MACE-MPA-0+D3(BJ) (machine-learned potential) gives orthorhombic GeNO2Y (Imma) a conventional cell volume (20 atoms) of 216.7 Å³ and a volume per atom of 10.83 Å³.
r2SCAN+rVV10 gives LaTeSO6 (C2/m) a unit cell volume of 543.2 Å³ and a number of formula units Z of 4.
PET-MAD-S 1.6 (machine-learned potential) predicts that HfZrVN3 (P-6m2) has a unit cell volume of 127.9 Å³ and a number of atoms in the cell of 12.
r2SCAN+rVV10 gives orthorhombic B2NP (Amm2) a cell volume V of 99.52 Å³ and a number of atoms in the cell of 8.
r²SCAN gives TcO(SO4) (C2/c) a volume of the unit cell (28 atoms) of 351.1 Å³ and a volume per atom of 12.54 Å³.
PBEsol gives LaAuCu2 (R3m) a unit cell volume (hexagonal axes) of 237.1 Å³ and a number of atoms in the cell of 12.
PET-MAD-S 1.6 (machine-learned potential) predicts that orthorhombic Al3La2LuO9 (Cmmm) has a conventional cell volume (30 atoms) of 313.8 Å³.
PBEsol predicts that YLuSbTe (C2/m) has a unit cell volume of 441.6 Å³, a number of formula units Z of 4 and a volume per atom of 27.60 Å³.